Compound  Space group  Functional  Result
AgScI4  P2/m  r2SCAN+rVV10 shifted to the HSE06 gap  n∞ 2.30; clamped-ion dielectric permittivity ε(∞) 5.28; real refractive index (589 nm) 2.50; birefringence Δn at long wavelengths 0.107; birefringence at 589 nm 0.203; photon energy at which the direct absorption coefficient reaches 1 μm⁻¹ 2.61 eV
trigonal KVSbI6  P312  r2SCAN+U+rVV10 shifted to the HSE06 gap  n∞ 2.28; clamped-ion dielectric permittivity ε(∞) 5.18; real refractive index (589 nm) 2.49; birefringence Δn at long wavelengths 0.094; birefringence at 589 nm 0.140; Abbe number (νd) 6.2
trigonal BiAlTeO6  P-31c  r2SCAN shifted to the HSE06 gap  n∞ 2.05; clamped-ion dielectric permittivity ε(∞) 4.21; real refractive index (589 nm) 2.11; birefringence Δn at long wavelengths 0.010; birefringence at 589 nm 0.014; Abbe number (νd) 26
orthorhombic Sm4O4Se3  Amm2  r2SCAN shifted to the HSE06 gap  n∞ 2.67; clamped-ion dielectric permittivity ε(∞) 7.10; real refractive index (589 nm) 3.26; birefringence Δn at long wavelengths 1.103; birefringence at 589 nm 2.274; photon energy at which the direct absorption coefficient reaches 1 μm⁻¹ 2.34 eV
monoclinic KHBr  C2/m  r2SCAN+rVV10 shifted to the HSE06 gap  n∞ 1.54; clamped-ion dielectric permittivity ε(∞) 2.38; real refractive index (589 nm) 1.56; birefringence Δn at long wavelengths 0.032; birefringence at 589 nm 0.034; Abbe number (νd) 39
CsLiMnCl6  P312  r2SCAN+U+rVV10 shifted to the HSE06 gap  n∞ 1.88; clamped-ion dielectric permittivity ε(∞) 3.54; real refractive index (589 nm) 2.09; birefringence Δn at long wavelengths 0.031; birefringence at 589 nm 0.079; photon energy at which the direct absorption coefficient reaches 1 μm⁻¹ 2.41 eV
CaY2Se4  Cmcm  r2SCAN+rVV10 shifted to the HSE06 gap  n∞ 2.52; clamped-ion dielectric permittivity ε(∞) 6.33; real refractive index (589 nm) 2.73; birefringence Δn at long wavelengths 0.047; birefringence at 589 nm 0.088; photon energy at which the direct absorption coefficient reaches 1 μm⁻¹ 2.47 eV
rhombohedral SrMgAsBr  R-3m  r2SCAN+rVV10 shifted to the HSE06 gap  n∞ 2.31; clamped-ion dielectric permittivity ε(∞) 5.32; real refractive index (589 nm) 2.48; birefringence Δn at long wavelengths 0.044; birefringence at 589 nm 0.083; photon energy at which the direct absorption coefficient reaches 1 μm⁻¹ 3.06 eV
tetragonal Ag6MgS4  P42/nmc  r2SCAN shifted to the HSE06 gap  n∞ 2.51; clamped-ion dielectric permittivity ε(∞) 6.32; real refractive index (589 nm) 2.81; birefringence Δn at long wavelengths 0.015; birefringence at 589 nm 0.096; photon energy at which the direct absorption coefficient reaches 1 μm⁻¹ 2.10 eV
orthorhombic TlCd2F5  Cmcm  r2SCAN shifted to the HSE06 gap  n∞ 1.66; clamped-ion dielectric permittivity ε(∞) 2.77; real refractive index (589 nm) 1.69; birefringence Δn at long wavelengths 0.018; birefringence at 589 nm 0.023; Abbe number (νd) 32
tetragonal BaSr2GaO4F  I4/mcm  r2SCAN shifted to the HSE06 gap  n∞ 1.82; clamped-ion dielectric permittivity ε(∞) 3.30; real refractive index (589 nm) 1.84; birefringence Δn at long wavelengths 0.005; birefringence at 589 nm 0.005; Abbe number (νd) 48
rhombohedral RbBe2UCl8  R-3  r2SCAN+U shifted to the HSE06 gap  n∞ 1.73; clamped-ion dielectric permittivity ε(∞) 2.98; real refractive index (589 nm) 1.76; birefringence Δn at long wavelengths 0.010; birefringence at 589 nm 0.012; Abbe number (νd) 28
cubic Mg6VO8  Fm-3m  r2SCAN+U shifted to the HSE06 gap  n∞ 1.80; clamped-ion dielectric permittivity ε(∞) 3.26; real refractive index (589 nm) 1.84; Abbe number (νd) 27; photon energy at which the direct absorption coefficient reaches 1 μm⁻¹ 3.04 eV; calculated optical absorption onset relative to Eg 0.28 eV
monoclinic C12H6O3  C2/c  r2SCAN+rVV10 shifted to the HSE06 gap  n∞ 1.88; clamped-ion dielectric permittivity ε(∞) 3.52; real refractive index (589 nm) 1.94; birefringence Δn at long wavelengths 0.478; birefringence at 589 nm 0.538; Abbe number (νd) 18
monoclinic GaSnBrCl2  P21/m  r2SCAN+rVV10 shifted to the HSE06 gap  n∞ 2.09; clamped-ion dielectric permittivity ε(∞) 4.36; real refractive index (589 nm) 2.19; birefringence Δn at long wavelengths 0.075; birefringence at 589 nm 0.096; Abbe number (νd) 14
orthorhombic K4BaH6  Cmcm  r2SCAN shifted to the HSE06 gap  n∞ 1.65; clamped-ion dielectric permittivity ε(∞) 2.74; real refractive index (589 nm) 1.70; birefringence Δn at long wavelengths 0.026; birefringence at 589 nm 0.029; Abbe number (νd) 18